Task: estimate the hybrid DFT (HSE06) result for rhombohedral O2 Sr1 Tl2 [R-3m, rhombohedral].
Answer: theoretical energy band gap of an isolated layer 3.06 eV

Q: What does DFT (r2SCAN) give for cubic Al1 Co1 Ru1 Zr1 [F-43m, cubic]?
A: The elastic stiffness C11 is 319 GPa, the elastic stiffness C12 is 89.3 GPa and the elastic stiffness C44 is 104 GPa.

Q: What does r2SCAN+rVV10 give for tetragonal Fe1 K4 Se4 [P42/nmc, tetragonal]?
A: The average Bader charge of K is 0.80 e, the average Bader charge of Fe is 0.96 e and the average Bader charge of Se is -1.04 e.

Q: What does DFT (PBEsol) give for a N_O center in ilmenite-type cadmium metastannate (1 in every 24 substituted)?
A: The total spin moment per cell is 1 Bohr magnetons and the max. atomic spin moment m_s is 0.620 Bohr magnetons.

Task: estimate the r2SCAN+rVV10 result for amorphous 36.1Al2O3-63.9HfO2 (mol%) (remark: a learned potential made the glass; this method failed its lab check; its conductivities tend to be low).
Answer: thermal conductivity at 300 K from Allen-Feldman theory 0.913 W/mK and thermal diffusivity a (T = 300 K) 0.361 mm²/s

Task: estimate the r2SCAN + SOC result for HgZn2S3 [Fdd2].
Answer: intrinsic thermopower at 900 K -519 uV/K

Q: What does r2SCAN+rVV10 with HSE06 band edges give for a V_Bi center in smirnite (Bi2O2(TeO3)) (Wyckoff position 4c at (0.38, 0.25, 0.48), growth conditions giving the defect its lowest formation energy) (remark: further charges may be stable)?
A: The formation energy at the VBM for charge state +2 is 3.03 eV, the formation energy at the VBM for charge state +1 is 3.30 eV, the formation energy at the VBM for charge state 0 is 4.53 eV, the formation energy at the VBM for charge state -1 is 5.75 eV and the formation energy at the VBM for charge state -3 is 8.30 eV.

Q: What does r2SCAN+rVV10 give for triclinic C12H13N3O5 [P-1, triclinic]?
A: The distance to the convex hull is 301 meV/atom, the cohesive energy is 4.85 eV per atom and the volumetric mass density is 1.60 g/cm³.

Q: What does DFT (r2SCAN) give for tetragonal Ca1 Y5 [P4/mmm, tetragonal]?
A: The E_form is 0.1 eV per atom.

Q: What does DFT (r2SCAN) give for migration of the Mg interstitial in hexagonal boron nitride (+2 charge state)?
A: The energy barrier for migration within the (0 0 1) plane is 0.84 eV.

Task: estimate the hybrid DFT (HSE06) result for a F_O center in orthorhombic Ba1 O3 Zn2 [Immm, orthorhombic] (2c site (0.5, 0.5, 0)).
Answer: ε(0/+) − E_v 3.15 eV and E_c − ε(0/+) 0.00 eV

Q: What does DFT (r2SCAN) give for Na3Gd(CO3)3 [Ama2] (at 300 K)?
A: The third-order force as a percentage of the second-order force for classical thermal displacements is 14.

Q: What does DFT (r2SCAN) give for tetragonal Al2 Ge1 Pd6 [P42/mnm, tetragonal]?
A: The average Bader volume of Pd is 17.6 Å3, the average Bader volume of Al is 6.7 Å3 and the average Bader volume of Ge is 12.0 Å3.

Task: estimate the DFT (r2SCAN) result for a-ZrO2 with a crystalline Ni overlayer (remark: a learned potential made the glass; this method failed its lab check).
Answer: WF_eff 4.437 eV

Task: estimate the DFT (r2SCAN) result for cubic Co3 S4 Ta1 [P-43m, cubic] (with the lattice vectors of VCo3S4) (remark: without LO-TO splitting).
Answer: ω_max(Γ) 432 cm-1

Q: What does r2SCAN with HSE06 band edges give for a V_Cu center in tetragonal Cu2 Mg1 O4 [I41/a, tetragonal] (remark: further charges may be stable)?
A: The ε(2+/3+) − E_v is 0.27 eV, the E_c − ε(2+/3+) is 1.85 eV, the ε(+/2+) − E_v is 1.27 eV, the E_c − ε(+/2+) is 0.85 eV, the ε(-/+) − E_v is 1.85 eV and the E_c − ε(-/+) is 0.26 eV.

Q: What does DFT (r2SCAN) give for tetragonal Ga1 La3 [I4/mmm, tetragonal]?
A: The E_form is -0.3 eV per atom.

Task: estimate the r2SCAN+SOC result for the (11-20) surface of trigonal Pt2 Rh1 Ru5 [P3m1, trigonal] (4.1 Å thick film).
Answer: DOS within ~0.2 eV of E_F 1.516 states/eV per atom

Q: What does DFT (r2SCAN) give for Ti5Si3 on AlGaN2(10-10)?
A: The interfacial energy per unit area (γ_int) is 0.99 J m-2.

Task: estimate the Boltzmann equation in r2SCAN+U result for MnZrO3 [R3c] (remark: without scattering by spins).
Answer: ratio of κ_ph along the most conductive direction to that along the least conductive (300 K, Boltzmann equation, r²SCAN+U) 1.10, r2SCAN+U BTE phonon thermal conductivity κ_ph in the direction of poorest heat conduction at 300 K 6.93 W/mK and mean phonon thermal conductivity κ_ph at 300 K calculated using r2SCAN with a Hubbard U correction 7.17 W/mK

Q: What does r2SCAN+rVV10 with HSE06 band edges give for TiIr3(110) on top of Sc2Se3(001) (remark: this method failed a lab check: a barrier's change between two metals on one substrate)?
A: The Schottky barrier to the conduction band is 0.34 eV and the Schottky barrier to the valence band is 0.91 eV.

Task: estimate the DFT (r2SCAN) result for orthorhombic Ca3 P2 Pd7 [Cmmm, orthorhombic].
Answer: ħω_p (intraband, unscreened) 3.64 eV, unscreened plasma energy (minimum over polarisation directions) 3.52 eV, lowest volume plasmon energy E_p 10.79 eV, plasmonic figure of merit −ε′/ε″ at 633 nm 0.17, solar absorptance α_s (opaque) 41 % and visible transmittance T_vis at a film thickness of 10 nm 30 %

Q: What does hybrid DFT (HSE06) give for BaPdO3 [P63/mmc]?
A: The theoretical direct band gap is 3.579 eV.

Task: estimate the DFT (r2SCAN) result for tetragonal Mg1 Rh1 Ti1 Zn1 [P4mm, tetragonal].
Answer: electric field gradient (EFG) V_zz at magnesium nuclei -0.78 ×10²¹ V/m², Mg-site field-gradient asymmetry parameter 0.00, Mg quadrupolar coupling magnitude 3.75 MHz, highest NQR transition frequency for Mg 1.13 MHz, electric field gradient (EFG) V_zz at titanium nuclei 1.58 ×10²¹ V/m² and Ti-site field-gradient asymmetry parameter 0.00

Q: What does DFT (PBEsol) give for cubic Ge1 O3 Si1 [Pm-3m, cubic]?
A: The E_form is -1.8 eV per atom.

Q: What does DFT (r2SCAN) give for orthorhombic NbS (niobium monosulfide) [Pnma, orthorhombic]?
A: The ħω_p (intraband, unscreened) is 3.96 eV, the unscreened plasma energy (minimum over polarisation directions) is 3.19 eV, the lowest volume plasmon energy E_p is 22.35 eV, the solar absorptance α_s (opaque) is 46 %, the visible transmittance T_vis at a film thickness of 10 nm is 23 % and the hyperbolic spectral bandwidth Δ(ħω) is 0.00 eV.

Q: What does r2SCAN shifted to the HSE06 gap give for Ca2BN2Cl [R-3m]?
A: The n(E ⊥ c) at 589 nm is 1.83 and the refractive index at 589 nm for light polarized along c is 1.99.

Task: estimate the DFT (r2SCAN) result for tetragonal Al1 Nb14 Sn1 [P4/mmm, tetragonal].
Answer: ε_2 at 3 eV excluding the intraband (Drude) term 19 and ε_2 at 5 eV excluding the intraband (Drude) term 16

Q: What does PET-MAD-S 1.6 (machine-learned potential) give for tetragonal Au2 Cu1 Sb1 Se4 [I-42m, tetragonal]?
A: The shear modulus (VRH average) is 8.88 GPa, the Young's modulus E in the Hill approximation is 25.43 GPa, the elastic modulus C11 is 68.79 GPa, the elastic modulus C12 is 55.15 GPa, the elastic modulus C13 is 59.38 GPa and the elastic modulus C33 is 74.53 GPa.

Q: What does DFT (r2SCAN) give for Sr2AgAu3Al4 [P-4m2]?
A: The DOS at the Fermi level (SOC included) is 0.45 per eV per atom.

Task: estimate the DFT (r2SCAN) result for orthorhombic Li2 O6 Sn1 Te1 [Pnn2, orthorhombic].
Answer: refractive index n_a (E ∥ a) 1.798, n (E ∥ b) 1.921 and refractive index for polarisation parallel to the c-axis 1.906

Task: estimate the DFT (r2SCAN) result for the (100) surface of cubic Si1 W1 [P213, cubic].
Answer: workfunction 4.3 eV